Ca2NCl in R-3m by HSE => cell volume (hexagonal axes) 228.6 Å³, number of atoms in the cell 12
FeInReO₆ in P4̄2₁m, No. 113 by r²SCAN => cell volume 204.8 Å³, number of atoms in the cell 18